{"compound": "Rb(ClO4)Ne", "space_group": "F-43m", "method": "DFT (r2SCAN)", "crystallographic density D_x [g cm⁻³]": 3.04, "energy relative to the most stable decomposition products [meV atom⁻¹]": 39, "cohesive energy per atom [eV/atom]": 2.53}
{"compound": "Bi8B27O36F9", "space_group": "P1", "method": "r²SCAN+rVV10", "volume per atom [Å³ per atom]": 13}
{"compound": "LiV2ReO9", "space_group": "P-3m1", "method": "DFT (r2SCAN)", "volume per atom [Å³ per atom]": 16}
{"compound": "LiZn2BO4", "space_group": "Pnma", "method": "DFT (r2SCAN)", "volume per atom [Å³ per atom]": 10}
{"compound": "bismuth tantalum oxide BiTaO4", "space_group": "P2/c", "method": "DFT (r2SCAN)", "electronic part of the relative permittivity (ε_el)": 5.73, "lowest optical phonon frequency ω_opt(Γ) [cm^-1]": 55, "highest optical phonon frequency for q → 0 including the nonanalytic term [cm^-1]": 783}
{"compound": "AgCuAl2", "space_group": "R3m", "method": "EAM (force field)", "remark": "doubtful: it relaxed to a cell whose proportions differ from the given one's by over 8%; without LO-TO splitting", "highest phonon wavenumber at q = 0 (without LO–TO splitting) [cm^-1]": 286}
{"compound": "LiRu2Si", "space_group": "Fm-3m", "method": "anisotropic Eliashberg theory in PBEsol", "anisotropic Eliashberg T_c [K]": 4.9}
{"compound": "silver molybdenum fluoride AgMoF8", "space_group": "P42/m", "method": "r²SCAN+U", "crystallographic density D_x [g cm⁻³]": 4.17, "energy relative to the most stable decomposition products [meV atom⁻¹]": 95}